With HSE06, we obtain for Y₂Cu₂O₂SeS in Imma, #74 a mean interatomic distance between sulfur and its 4 nearest neighbouring atoms of 2.419 Å.